First-principles data

PET-OMAD-S (machine-learned potential) gives HfTiC (space group R3m) a cell volume (hexagonal axes, Z = 3) of 130.9 Å³.

PBEsol gives TiOsTe (space group #216) a volume of the unit cell of 227.3 Å³ and a number of atoms in the cell of 12.

r2SCAN+rVV10 predicts that K3Np3HfS8 (space group #166) has a unit-cell volume (hexagonal axes, 45 atoms) of 1244 Å³ and a volume per atom of 27.64 Å³.

r2SCAN predicts that Pb4SeTe3 (space group #123) has a unit cell volume of 268.9 Å³ and a number of atoms in the cell of 8.

r2SCAN gives BiCuOTe (space group #129) a cell volume V of 156.6 Å³ and a number of formula units Z of 2.

LDA gives TiGe (space group #225) a volume of the conventional unit cell (Z = 4) of 130.5 Å³.

HSE06 gives Ba2PdO4 (space group #65) a unit cell volume (Z = 2) of 267.6 Å³.

PBE+D3(BJ) gives Ti2Re2Se7Te (space group #6) a cell volume V of 248.3 Å³, a number of atoms in the cell of 12 and a volume per atom of 20.69 Å³.